MgZr₂In (space group I4/mmm, tetragonal)
functional: DFT-r2SCAN
Zr 4d PDOS per atom integrated over occupied states: 3.3
mean energy of the filled zirconium 4d states measured from the Fermi level: -1.34 eV
In 5s PDOS per atom integrated over occupied states: 1.2
mean energy of the filled indium 5s states measured from the Fermi level: -6.04 eV
In 5p PDOS per atom integrated over occupied states: 2.8
mean energy of the filled indium 5p states measured from the Fermi level: -2.24 eV

Rb₃Pr₂AcTe₆ (space group C2/m, monoclinic)
functional: r2SCAN+rVV10 shifted to the HSE06 gap
refractive index extrapolated to infinite wavelength: 2.42
high-frequency dielectric constant: 5.85
refractive index n (λ = 589 nm): 2.70
long-wavelength Δn: 0.144
589 nm birefringence: 0.253
threshold energy for direct absorption of 1 per micrometer: 2.69 eV

Pd₂Si (space group Pnma, orthorhombic)
functional: DFT-r2SCAN
stiffness matrix element C11: 227 GPa
stiffness matrix element C12: 176 GPa
stiffness matrix element C13: 143 GPa
stiffness matrix element C22: 208 GPa
stiffness matrix element C23: 157 GPa
stiffness matrix element C33: 280 GPa

Pt₂Pd₃ (space group I4/mmm, tetragonal), +1.5% biaxial strain in (110), no Poisson relaxation
functional: EAM (force field)
frequency of the lowest Γ-point optical mode (negative values denote imaginary frequencies): 54.60 1/cm

MgZr₅In₆ (space group C2/m, monoclinic)
functional: DFT-r2SCAN
bulk modulus B_0: 93 GPa

La3InO6 (space group Cmc21)
functional: DFT-r2SCAN
largest thickness-shear coupling k²: 2.3 %
max. e31,f (clamped film): 0.45 C m⁻²
maximum energy harvesting figure of merit: 1.3 GPa

HfZrTiNi₂Pd₂As₄ (space group Pm, monoclinic)
functional: DFT-r2SCAN
G-modulus: 63.2 GPa
modulus of elasticity: 165 GPa
Poisson's ratio: 0.31
density ρ: 8.70 g cm⁻³
bulk modulus (K): 141 GPa
universal anisotropy: 0.20

scheelite LuNbO₄, N incorporated on the O sublattice
functional: r2SCAN with HSE06 band edges
remark: further charges may be stable
PL FWHM (300 K, electron capture, initial charge 0): 0.69 eV

TlSrNpBr₆ (space group P3̄1c, trigonal)
functional: DFT-HSE06
calculated VBM–CBM gap: 3.77 eV

Sr₂NiTeO₆ (space group I4/m, tetragonal)
functional: r2SCAN+U
E_above_hull: 0.0 meV atom⁻¹
density ρ: 6.12 g cm⁻³
formation energy per atom including spin-orbit coupling: -2.220 eV per atom
experiment: Sr2NiTeO6 (monoclinic distorted perovskite, C2/m): density = 6.15 g/cm³ (X-ray density, X-ray diffraction)

Li13Sn5 (space group P-3m1), (10-11) surface, ending in half a plane of Sn over Li, Li, Li, Li, Sn, Li, Li and Sn
functional: DFT-r2SCAN
surface energy σ: 0.74 J m⁻²

FeGeOS (space group Pca2₁, orthorhombic)
functional: DFT-r2SCAN
heat of formation: -0.75 eV per atom